* orthorhombic NaAlF4(010) covered by hexagonal Ti(10-11): r2SCAN+rVV10 shortest interatomic distance across the interface 2.30 Å, interface dipole potential step ΔV 2.11 eV
* β-ZrMo2O8(20-1) covered by tetragonal PdHg(101): r2SCAN+rVV10 shortest interatomic distance across the interface 2.25 Å, interface dipole potential step ΔV -0.75 eV
* cubic ZnSe(110) covered by orthorhombic Hf3AlN(001): r2SCAN+rVV10 shortest interatomic distance across the interface 2.55 Å, interface dipole potential step ΔV -0.412 eV
* tetragonal BaCu2O2(112) covered by orthorhombic IrSi(101): r2SCAN+rVV10 shortest interatomic distance across the interface 1.66 Å, interface dipole potential step ΔV 2.03 eV
* B1 MgO(100) covered by face-centered cubic Al(100): r2SCAN+rVV10 shortest interatomic distance across the interface 1.85 Å, interface dipole potential step ΔV 1.26 eV
* Fm-3m TiN(100) on I41/amd HfSiO4(110): r2SCAN+rVV10 shortest interatomic distance across the interface 2.15 Å, interface dipole potential step ΔV -1.07 eV
* I-42d AgAlS2(101) on I-42d MgGeP2(101), fit 2: r2SCAN+rVV10 shortest interatomic distance across the interface 2.39 Å
* Fm-3m TaN(100) on Fm-3m MgO(100), fit 2: r2SCAN+rVV10 shortest interatomic distance across the interface 2.11 Å
* hexagonal AlN(10-10) covered by orthorhombic Pt2Ge3(100): r2SCAN+rVV10 shortest interatomic distance across the interface 2.09 Å
* cubic SrO(100) covered by cubic HoTl(110), lattice match 2: r2SCAN+rVV10 shortest interatomic distance across the interface 2.23 Å, interface dipole potential step ΔV 3.85 eV
* orthorhombic CdP2(100) covered by orthorhombic NiGe(001): r2SCAN+rVV10 shortest interatomic distance across the interface 2.26 Å, interface dipole potential step ΔV 0.650 eV
* I-42d SiO2(110) on Ia-3 Sc2O3(100), fit 3: r2SCAN+rVV10 shortest interatomic distance across the interface 1.63 Å